Computed values

LaY5N6 (space group C2/m, No. 12), Hf_{Y} (site 2 of 3), 1 in 20
functional: HSE06 hybrid DFT
substitution energy: -0.37 eV

rhombohedral Ba2BiTaO6, W_{Ba}, 1 in 6
functional: DFT (PBEsol)
substitution energy: 6.88 eV

In2Al5P2As5 (space group Cm), Hg substituting for In (next to 4 As), 1 in 6
functional: DFT-LDA
remark: doubtful: it includes the strain energy of another functional's geometry
substitution energy: 1.09 eV

Ba2AgZn4Al3 (space group P-4m2, No. 115), Li_{Ag}, 1 in 4
functional: r2SCAN+rVV10
substitution energy: -0.02 eV

Mn3Fe6PdNi2 (space group P4mm, No. 99), Ge_{Ni} (next to 8 Fe and 4 Mn), 1 in 8
functional: DFT (PBEsol)
remark: doubtful: the cells may be in different spin or electronic states, so their differences needn't come from the stated change
substitution energy: -0.70 eV

Ga3P2As (space group P6_3mc, No. 186), In_{Ga} (next to 1 As and 3 P), 1 in 24
functional: DFT-LDA
remark: doubtful: it includes the strain energy of another functional's geometry
substitution energy: 0.47 eV

CaSnO3 (space group R-3, No. 148), Hf_{Ca}, 1 in 6
functional: SCAN
remark: doubtful: it includes the strain energy of another functional's geometry
substitution energy: 0.03 eV

Y2Pt3Pd3 (space group Pmmm, No. 47), Ag_{Pt} (site 3 of 3), 1 in 12
functional: r2SCAN+SOC
substitution energy: 0.65 eV

TaCr2 (space group Fd-3m, No. 227), Cd_{Ta}, 1 in 8
functional: r2SCAN meta-GGA
substitution energy: 1.81 eV

In5AlAs2Sb4 (space group Pm, No. 6), Pb_{In} (site 1 of 5), 1 in 10
functional: PET-OMat-S (machine-learned potential)
substitution energy: 0.72 eV

Ca2MgAu3Al4 (space group C222, No. 21), Ga_{Al} (site 1 of 3), 1 in 12
functional: vdW-DF-cx
remark: doubtful: it includes the strain energy of another functional's geometry
substitution energy: 0.22 eV

Ag2Ga2SSe3 (space group C2, No. 5), Ge_{Ga}, 1 in 8
functional: r2SCAN+rVV10
remark: doubtful: it includes the strain energy of another functional's geometry
substitution energy: 1.98 eV

K2NiF4-type Ca2SiO4, Ru_{Ca}, 1 in 10
functional: r2SCAN meta-GGA
substitution energy: 7.92 eV

HfTi3C2As2 (space group P3m1, No. 156), W_{Ti} (site 1 of 3), 1 in 12
functional: PET-OMat-S (machine-learned potential)
substitution energy: 1.33 eV

CuAu-type NbIr, Bi_{Nb}, 1 in 16
functional: r2SCAN-L
remark: doubtful: it includes the strain energy of another functional's geometry
substitution energy: 2.18 eV

Y2CdGe2 (space group P4/mbm, No. 127), Zn_{Cd}, 1 in 6
functional: BEEF-vdW
remark: doubtful: it includes the strain energy of another functional's geometry
substitution energy: 0.07 eV

YSc2In3N6 (space group Pmmm, No. 47), P_{N} (next to 2 In and 4 Sc), 1 in 12
functional: r2SCAN+D3(BJ)
substitution energy: 2.34 eV

Rh3CuAl4 (space group Pmmm, No. 47), Li_{Cu}, 1 in 4
functional: optB86b-vdW
remark: doubtful: it includes the strain energy of another functional's geometry
substitution energy: -0.05 eV

La5Ni5Cu2 (space group C2/m, No. 12), Sr_{La} (11-fold site), 1 in 15
functional: DFT (PBEsol)
substitution energy: 0.88 eV

GeSi4 (space group I4_1/a, No. 88), Sb_{Ge}, 1 in 8
functional: rev-vdW-DF2
remark: doubtful: it includes the strain energy of another functional's geometry
substitution energy: 1.14 eV

A15 Mo3Al, Ti_{Al}, 1 in 8
functional: r2SCAN meta-GGA
substitution energy: 0.87 eV

Cd2SeTe (space group Pmc2_1, No. 26), As_{Se}, 1 in 8
functional: r2SCAN+D3(BJ)-ATM
remark: doubtful: it includes the strain energy of another functional's geometry
substitution energy: 2.12 eV

Cd3HgZn4Te8 (space group R3m, No. 160), vanadium-on-zinc substitution (site 2 of 4), 1 in 12
functional: r2SCAN meta-GGA
substitution energy: 0.76 eV

Pb2Sn4Se5Te (space group P3m1, No. 156), In_{Sn} (site 2 of 4), 1 in 12
functional: r2SCAN meta-GGA
remark: doubtful
substitution energy: 0.06 eV

NaCl-type InP, Ti_{In}, 1 in 16
functional: r2SCAN meta-GGA
substitution energy: -1.53 eV

Y3AlC3 (space group Pmma, No. 51), B_{C} (next to 1 Al), 1 in 12
functional: r2SCAN meta-GGA
substitution energy: 1.14 eV

Ga2Al2AsSb3 (space group P-4m2, No. 115), Zn_{Ga}, 1 in 8
functional: PET-OMat-S (machine-learned potential)
substitution energy: 0.31 eV

Au2InSn3 (space group P-6m2, No. 187), Zn_{Sn} (site 4 of 4), 1 in 18
functional: DFT (PBEsol)
remark: doubtful
substitution energy: 0.50 eV

cubic perovskite SrFeO3 (space group Pm-3m), K substituting for Sr, 1 in 8
functional: r2SCAN+rVV10
substitution energy: 4.38 eV

zinc-blende GaN, Co_{Ga}, 1 in 16
functional: DFT-LDA
remark: doubtful: it includes the strain energy of another functional's geometry
substitution energy: 3.38 eV

Ta2GaC MAX phase (space group P6_3/mmc, No. 194), Pd_{Ta}, 1 in 16
functional: r2SCAN+SOC
remark: doubtful: it includes the strain energy of another functional's geometry
substitution energy: 2.12 eV

AuGaS2 (space group R-3m), N substituting for S, 1 in 14
functional: HSE06 hybrid DFT
remark: doubtful: it includes the strain energy of another functional's geometry
substitution energy: 3.07 eV